Simulation summary

Compound	Space group	Functional	Phonon entropy Sph(50 K) [J/(mol K)]	Phonon entropy Sph(100 K) [J/(mol K)]	Phonon entropy Sph(200 K) [J/(mol K)]	Phonon entropy Sph(298 K) [J/(mol K)]	Phonon entropy Sph(600 K) [J/(mol K)]	Phonon entropy Sph(1000 K) [J/(mol K)]
Pd₂KF₅	Pnma	r²SCAN	29.6	82.4	171.2	236.8	366.4	466.4
Cr₃GaMg₂S₈	R3̄m	r²SCAN	18	78	223	337	566	741
C18H14MnN8O4	P-1	r2SCAN+rVV10	81	212	446	634	1084	1508
Ba2TmRuO6	Fm-3m	r²SCAN	20	72	169	245	401	524
SmKTe₂	R3̄m	r2SCAN+rVV10	31.2	79.6	142.4	180.8	250.0	300.8
In₃Pd₂	P3̄m1	r²SCAN	30.5	86.0	161.5	209.5	295.5	358.5
NdAuGe	P63mc	r²SCAN	22.8	57.0	102.6	131.1	182.7	220.8
WCoSmNaO₆	P2₁	r2SCAN+U	14	54	140	212	364	485
AgAlP2Se6	C2	r2SCAN+rVV10	54	137	263	350	516	641
SbSe₂	C2/m	r2SCAN+rVV10	23.1	55.5	99.9	128.4	179.7	217.5
Ir₂BaP₂	I4/mmm	r²SCAN	23.0	62.0	124.0	167.5	250.5	313.5
Zr₂Y₂N₃	C2/m	r²SCAN	6.3	33.6	98.0	151.9	261.8	348.6
Nd₂LiHO₃	Immm	r²SCAN	9.1	34.3	89.6	135.1	235.2	318.5
Ga₂SrTe₄	Cccm	r2SCAN+rVV10	56.0	133.7	238.7	304.5	424.9	513.1
Ga₆Mn₅	C2/m	r²SCAN	30	117	265	366	552	691
ScAuS₂	R3̄m	r²SCAN	24.4	53.2	100.8	134.8	200.8	251.2
SnPtSe	P2₁3	r²SCAN	10.8	36.9	78.9	106.8	157.8	195.9
Mg2Ta2VO8	C2/c	r2SCAN+U	12	49	143	229	420	577
AlYb₂Si₂	P4/mbm	r²SCAN	16.0	52.0	114.5	158.5	242.0	304.5
BeCsAsO₄	Pna2₁	r²SCAN	21.0	53.2	107.8	152.6	251.3	333.9
Ca₃C₃Se	P6̄m2	r²SCAN	14.7	54.6	126.7	178.5	282.8	366.1
UCsF₆	R3̄	r2SCAN+U	57.6	124.8	220.8	287.2	416.8	516.8
ScSiTe₃	P3̄1m	r2SCAN+rVV10	30.0	76.0	143.0	187.5	271.5	334.5
ordered inverse spinel Ga₂MgO₄	P4₁22	r²SCAN	2.8	17.5	62.3	106.4	208.6	293.3